Simulation summary

- FeHoO3 perovskite: HSEsol (remark: in its own antiferromagnetic order; 4f moments left out) net spin moment 0.00 μB/atom [observed: saturation moment per atom = 0.0082 μB (orthoferrite, in a saturating field, weak ferromagnetic moment of canted antiferromagnet)]
- monoclinic IrTlCl6 [C2, #5]: r²SCAN+rVV10 shifted to the HSE06 gap static index of refraction (electronic only) 2.25, electronic contribution to the dielectric constant 5.06, RI at 589 nm 2.65, static electronic birefringence 0.322, birefringence (λ = 589 nm) 0.811, photon energy hν at the 1 per micron onset of direct absorption 2.29 eV
- tetragonal TiZrSb [P4/nmm, #129]: DFT-r2SCAN shortest Ti–Ti bond length 2.80 Å, closest Ti–Sb contact distance 2.83 Å, closest Zr–Sb contact distance 2.93 Å
- monoclinic NbSbO4 [P21/c, #14]: G0W0 from r²SCAN, before the exciton theoretical G0W0 band gap without excitonic effects 4.14 eV
- orthorhombic W3Ta [Immm, #71], +2% biaxial strain in the (001) plane: DFT-r2SCAN minimum optical phonon frequency ω_min at the Γ point (imaginary modes negative) 151.7 cm⁻¹
- rhombohedral Ge2SeS [R3m, #160], holes: r²SCAN+SOC (remark: The undoped crystal's own electrons and holes change the coefficient by 10 μV/K or more up to 10¹⁹ per cm³ at 600 K and up to 10²⁰ at 900 K, and the second set's often at heavier doping and lower temperature too. Those values, of which some even have their sign reversed, hang on the gap, and on giving electrons and holes the same relaxation time. r2SCAN usually makes a gap too narrow. HSE06 gives these bands a gap of 0.64 eV) (PF/τ)_max (300 K) 6.1 ×10¹⁰ W/(m K² s), (PF/τ)_max (600 K) 14 ×10¹⁰ W/(m K² s), (PF/τ)_max (900 K) 23 ×10¹⁰ W/(m K² s)
- orthorhombic PtIrTaTiSi2 [Pmm2, #25]: DFT-HSE06 net spin moment 0.00 μB/atom
- rhombohedral Mg2CdBr6·12H2O [R-3, #148]: r²SCAN+rVV10 4d-projected electron count per Cd site in the occupied bands 10, occupied Cd 4d band centre relative to the VBM -6.54 eV, 2p-projected electron count per O site in the occupied bands 5.1, occupied O 2p band centre relative to the VBM -4.25 eV, 1s-projected electron count per H site in the occupied bands 0.4, occupied H 1s band centre relative to the VBM -7.11 eV